compound	system	functional	share of the lattice thermal conductivity that is tunnelling between modes at 300 K by the Boltzmann equation in r2SCAN, with one element's mass changed [%]	share of the heat-carrying phonons' scattering that is by four-phonon collisions at 300 K by the Boltzmann equation in r2SCAN, with one element's mass changed [%]	free path beyond which half of the heat is carried at 300 K by the Boltzmann equation in r2SCAN, with one element's mass changed [nm]	lattice thermal conductivity along a at 300 K by the Boltzmann equation in r2SCAN, with one element's mass changed [W/(m K)]	lattice thermal conductivity along b at 300 K by the Boltzmann equation in r2SCAN, with one element's mass changed [W/(m K)]	lattice thermal conductivity along c at 300 K by the Boltzmann equation in r2SCAN, with one element's mass changed [W/(m K)]
B1 strontium oxide	temperature: 300, grain: 20, mass of: O, mass: 4.0	Boltzmann equation in r²SCAN, with O's mass set to 4	0.44	19.8	60.2	28.75	28.75	28.75